First-principles data

At the r2SCAN+U level, VO (P63/mmc) (gap: HSE06, wavelength: 589, thickness: 500) shows a calculated E<sub>P</sub> at the smallest direct gap of 0.00 eV.

At the DFT (r2SCAN) level, bismuth metasilicate (Cmc2<sub>1</sub>, No. 36) (gap: HSE06, wavelength: 248, thickness: 500) shows a calculated E<sub>P</sub> at the smallest direct gap of 1.53 eV.